Crystal	Space group	Functional	Bulk elastic modulus [GPa]
BrO3Rb	No. 160	DFT-PBEsol	20
Y2RuNi3	R-3m	PET-OMat-S (machine-learned potential)	126
Ta5VRh2	P-4m2	DFT-r2SCAN	236
BBrO3Pb2	No. 150	DFT-r2SCAN	33
In3Sc10Te3	No. 189	DFT-r2SCAN	73
BeCd2Se8Zn5	No. 160	DFT-PBEsol	62
B4Ru4Sc	No. 142	DFT-r2SCAN	265
Ca2CoRu3B4	C2	DFT-r2SCAN	158
La3Si4Th3	No. 38	DFT-r2SCAN	73
LaRhGe	P-6m2	PET-OMat-S (machine-learned potential)	86
Ti2Cr2GaC3	P63/mmc	DFT-r2SCAN	183
Al2Ca3Pd7	No. 166	DFT-r2SCAN	103